Calculated properties

We ran DD-RSH-CAM on a N-on-In antisite defect in InAl<sub>7</sub>N<sub>8</sub> (Cm, No. 8) and found that its zero phonon line (hole capture at charge 0) is 2.98 eV, its relaxation energy (hole capture at charge 0) is 1.15 eV, its mean phonon energy (hole capture at charge 0) is 67 meV, its lower bound on the Huang Rhys factor (hole capture at charge 0) is 17.1, its classical barrier to nonradiative capture (hole capture at charge 0) is 0.73 eV and its emission peak if radiative (hole capture at charge 0) is 1.83 eV. When Y3CoGe7 (Amm2) is calculated with r2SCAN meta-GGA, the reflectance (450 nm) is 57 %, the reflectance (550 nm) is 57 %, the reflectance (633 nm) is 59 % and the reflectance (650 nm) is 59 %. When Rb3BrCl2 (Immm) is calculated with HSE06 hybrid DFT, the theoretical least direct gap is 5.84 eV, the theoretical band gap with spin-orbit coupling is 5.71 eV and the theoretical least direct gap with spin-orbit coupling is 5.71 eV. When VPdAu<sub>6</sub> (C2/m, No. 12) is calculated with optB88-vdW, the net magnetic moment is 0.34 μB/atom. We ran DFT (PBEsol) on Mg<sub>2</sub>Cd<sub>2</sub>SeS<sub>3</sub> (Imm2, No. 44) and found that its volume is 19.3 Å³/atom. We ran vdW-DF-cx on SrAu<sub>2</sub>Zn (R-3m, No. 166) (on the lattice of SrRh2Zn) and found that its lowest optical phonon at the zone centre (negative if imaginary) is 71.18 cm⁻¹. We ran r2SCAN meta-GGA on L12 TaRh<sub>3</sub> and found that its strongest Raman line efficiency is 0 ×10⁻⁹ per cm per sr and its total Raman efficiency is 0 ×10⁻⁹ per cm per sr. When a Se monovacancy in Na<sub>3</sub>SiSe<sub>4</sub> (P2<sub>1</sub>/c, No. 14) (site 4e at 0.48 0.15 0.22, in the growth that favours it most) is calculated with r²SCAN+rVV10 with HSE06 band edges (remark: further charges may be stable; From another starting structure this defect rearranged the whole cell, so a lower form exists, its energies are upper limits, and its levels may be wrong), the formation energy with Fermi level at valence band top (charge 0) is 0.99 eV. When C<sub>16</sub>H<sub>17</sub>ClO<sub>2</sub>Sn (Cc, No. 9) is calculated with r²SCAN+rVV10, the mean Bader basin volume (Sn) is 15.8 Å³, the mean Bader basin volume (H) is 6.9 Å³, the mean Bader basin volume (C) is 11.2 Å³, the mean Bader basin volume (O) is 15.8 Å³ and the mean Bader basin volume (Cl) is 31.8 Å³. We ran r2SCAN meta-GGA on CsRb(IO3)2 (Pm) and found that its theoretical least direct gap is 3.29 eV and its theoretical band gap with spin-orbit coupling is 3.21 eV. We ran r2SCAN meta-GGA on La<sub>2</sub>MgPt<sub>3</sub>Sn<sub>4</sub> (P-4m2, No. 115) and found that its states at Fermi level with spin-orbit coupling is 0.37 per eV per atom. We ran r2SCAN meta-GGA on Sr3Cu11 (Immm) and found that its plasma frequency is 4.44 eV, its rms Fermi velocity is 6.31 ×10⁵ m/s, its resistivity times mean free path is 16.7 ×10⁻¹⁶ Ω m², its lowest plasma frequency is 3.22 eV, its highest plasma frequency is 4.99 eV and its resistivity times mean free path along best axis is 13.8 ×10⁻¹⁶ Ω m². We ran r2SCAN meta-GGA on Mg<sub>3</sub>V<sub>2</sub>Al<sub>18</sub> (Fd-3m, No. 227) (remark: metallic, and in good metals electrons carry most of the heat) and found that its bulk over shear modulus is 1.50, its longitudinal sound speed is 7.83 km/s, its transverse sound speed is 4.65 km/s, its mean sound speed is 5.15 km/s, its Debye temperature is 602 K and its minimum lattice thermal conductivity is 1.5 W/(m K). When BaHAsO<sub>4</sub>·H<sub>2</sub>O (Pbca, No. 61) is calculated with r2SCAN meta-GGA, the quadrupole coupling size (As) is 77.3 MHz and the highest NQR line (As) is 38.7 MHz. When Mg<sub>14</sub>NiZn (P-6m2, No. 187) is calculated with r2SCAN meta-GGA, the quadrupole coupling size (Zn) is 3.32 MHz and the highest NQR line (Zn) is 0.996 MHz. We ran r2SCAN meta-GGA on BaPt<sub>2</sub>Zn<sub>3</sub> (Cmcm, No. 63) and found that its elastic constant (C11) is 112 GPa, its elastic constant (C12) is 71.4 GPa, its elastic constant (C13) is 46.7 GPa, its elastic constant (C22) is 136 GPa, its elastic constant (C23) is 78.4 GPa and its elastic constant (C33) is 197 GPa. When LaMg<sub>4</sub>Si<sub>2</sub> (P4<sub>2</sub>/mnm, No. 136) is calculated with r2SCAN meta-GGA, the states at the Fermi level per eV per atom of its element (La 5d) is 0.91, the states at the Fermi level per eV per atom of its element (La 4f) is 0.088 and the states at the Fermi level per eV per atom of its element (Si 3p) is 0.19. When FeB-type zirconium monogermanide is calculated with r2SCAN meta-GGA, the formation energy is -0.88 eV/atom. When K<sub>3</sub>Cu<sub>2</sub>VCl<sub>9</sub> (P-3m1, No. 164) is calculated with r²SCAN+U, the nearest neighbours (Cu–Cl) is 2.36 Å, the nearest neighbours (V–Cl) is 2.40 Å and the nearest neighbours (K–Cl) is 3.40 Å. When K(O<sub>2</sub>)F<sub>2</sub> (C2/m, No. 12) is calculated with r²SCAN+rVV10, the electrons per atom (filled shells, K 3p) is 6.0, the band centre from the valence band top (filled shells, K 3p) is -9.47 eV, the electrons per atom (filled shells, O 2p) is 3.5, the band centre from the valence band top (filled shells, O 2p) is -6.23 eV, the electrons per atom (filled shells, F 2p) is 5.6 and the band centre from the valence band top (filled shells, F 2p) is -0.74 eV. When a substitutionally disordered alloy of Ag<sub>2</sub>Zn<sub>0.75</sub>Fe<sub>0.25</sub>SiS<sub>4</sub> (Pc, No. 7) is calculated with r2SCAN meta-GGA, the mixing energy is 0.1 meV/atom, the interaction parameter is 0.003 eV per shared site, the net spin moment is 0.00 μB/atom, the density is 4.33 g/cm³ and the volume above Vegard's law is 0.0 %. When In<sub>2</sub>CrF<sub>6</sub> (P-1, No. 2) is calculated with r²SCAN+U and HSE06, the strongest infrared line is 372 cm-1, the strongest infrared line's intensity is 625 km/mol, the total infrared intensity is 2625 km/mol and the highest polar longitudinal frequency is 584 cm-1. We ran r2SCAN meta-GGA on Nd<sub>2</sub>Fe<sub>3</sub>CoSi<sub>4</sub> (P4/nmm, No. 129) and found that its formation energy is -0.56 eV/atom. We ran r2SCAN meta-GGA on calcium magnesium oxide (Pmmn, No. 59) and found that its hole Frohlich coupling is 4.68, its hole polaron binding is 324 meV and its mean longitudinal polar phonon is 64 meV. When Mo substituting for Ti in TiCu4 (I4/m) (1 in 6) is calculated with r2SCAN meta-GGA, the density of states within about 0.4 eV of the Fermi level is 0.562 states/eV per atom. We ran r²SCAN + spin-orbit coupling on holes in the valence band of Y<sub>6</sub>NiBr<sub>10</sub> (P-1, No. 2) (remark: The undoped crystal's own electrons and holes change the coefficient by 10 μV/K or more up to 10¹⁹ per cm³ at 600 K and up to 10²⁰ at 900 K, and the second set's often at heavier doping and lower temperature too. Those values, of which some even have their sign reversed, hang on the gap, and on giving electrons and holes the same relaxation time. r2SCAN usually makes a gap too narrow. HSE06 gives these bands a gap of 0.86 eV) and found that its Seebeck coefficient at 300 K (doping 1e+18 per cm³) is 603 μV/K, its Seebeck coefficient at 300 K (doping 1e+19 per cm³) is 405 μV/K, its Seebeck coefficient at 300 K (doping 1e+20 per cm³) is 213 μV/K and its Seebeck coefficient at 300 K (doping 1e+21 per cm³) is 57 μV/K. We ran r²SCAN+U on the (0001) MnInGaF<sub>6</sub> surface (P312, No. 149) (outermost layer a half layer of In, subsurface 3 F) and found that its outer atoms move out from slab middle (In) is -0.42 Å. When a (110)-cut slab of Sc<sub>2</sub>HfCu (about 9 Å thick (on the ordered crystal's own axes), with Mn for the outermost Cu) is calculated with DFT (PBEsol), the work function is 3.55 eV. When Mg<sub>2</sub>ZrN<sub>2</sub> (P-3m1, No. 164) is calculated with r2SCAN meta-GGA, the plasma energy (a) is 4.7 eV and the plasma energy (c) is 2.0 eV. We ran r²SCAN+rVV10 on UP2S6 (P42/m) (at 300 K) and found that its frequency below which heat is carried (50%) is 30 cm-1 and its frequency below which heat is carried (90%) is 61 cm-1. We ran r2SCAN meta-GGA on LaRuAl4Ge2 (P4/mmm) (remark: metallic, and in good metals electrons carry most of the heat) and found that its bulk over shear modulus is 1.79, its longitudinal sound speed is 5.61 km/s, its transverse sound speed is 3.18 km/s, its mean sound speed is 3.53 km/s, its Debye temperature is 395 K and its minimum lattice thermal conductivity is 0.94 W/(m K). When KSnVCl<sub>6</sub> (P312, No. 149) is calculated with r²SCAN+U+rVV10, the site moments (V) is 1.80 μB.